We ran DFT-r2SCAN on orthorhombic Ra(OH)Cl (Pnma) and found that its mean electron mass is 0.34 m_e. When orthorhombic K2ZnSi2O6 (C222_1) is calculated with DFT-r2SCAN, the mean electron mass is 0.47 m_e. We ran DFT-r2SCAN on monoclinic BeCd3Se2Te2 (C2) and found that its mean electron mass is 0.13 m_e. We ran r2SCAN+rVV10 on triclinic C11H8ClN3O (P-1) and found that its mean electron mass is 5.00 m_e. When cubic BaCl2 is calculated with r2SCAN+rVV10, the mean electron mass is 1.00 m_e. We ran DFT-r2SCAN on Sr3Ca2ZnN3Cl3 (Cm) and found that its mean electron mass is 0.35 m_e. We ran EV93 on rhombohedral MgAlGaHfO6 (R3) and found that its mean electron mass is 0.44 m_e. We ran DFT-r2SCAN on CsRbCaMgSb2 (Pm) (2 + 2 superlattice) and found that its mean electron mass is 0.20 m_e. We ran TASK on tetragonal SrNa2SiTe4 (I-42m) and found that its mean electron mass is 0.42 m_e. We ran DFT-PBEsol on Ga2AlP2As (Pmm2) and found that its mean electron mass is 0.32 m_e. When monoclinic Eu3(SeO3)2Cl2 (C2) is calculated with DFT-r2SCAN, the mean electron mass is 1.60 m_e. When orthorhombic ScInTe3 (Cmc2_1) is calculated with TASK, the mean electron mass is 0.47 m_e.